Calculated properties

compound  theory  result
Al0.375Ga0.625As/In0.0625Al0.1875Ga0.75As0.875Sb0.125 interface on GaAs(110)  HSE06+SOC  conduction band lineup (In0.0625Al0.1875Ga0.75As0.875Sb0.125 measured from Al0.375Ga0.625As) -0.168 eV; valence band lineup (Al0.375Ga0.625As measured from In0.0625Al0.1875Ga0.75As0.875Sb0.125) -0.382 eV; computed energy gap of Al0.375Ga0.625As 1.811 eV; computed energy gap of In0.0625Al0.1875Ga0.75As0.875Sb0.125 1.261 eV
MgS0.3125Se0.6875/Hg0.25Cd0.75S on InP(001)  HSE06+SOC  conduction band lineup (Hg0.25Cd0.75S measured from MgS0.3125Se0.6875) -1.64 eV; valence band lineup (MgS0.3125Se0.6875 measured from Hg0.25Cd0.75S) -0.414 eV; computed energy gap of MgS0.3125Se0.6875 3.65 eV; computed energy gap of Hg0.25Cd0.75S 1.60 eV
InP0.625Sb0.375/InAs interface on InAs(001)  HSE06+SOC  conduction band lineup (InAs measured from InP0.625Sb0.375) -0.442 eV; valence band lineup (InP0.625Sb0.375 measured from InAs) 0.211 eV; computed energy gap of InP0.625Sb0.375 0.531 eV; computed energy gap of InAs 0.300 eV
In0.3125Ga0.6875P/AlAs interface on GaAs(001)  HSE06+SOC  conduction band lineup (AlAs measured from In0.3125Ga0.6875P) -0.134 eV; valence band lineup (In0.3125Ga0.6875P measured from AlAs) 0.145 eV; computed energy gap of In0.3125Ga0.6875P 1.960 eV; computed energy gap of AlAs 1.971 eV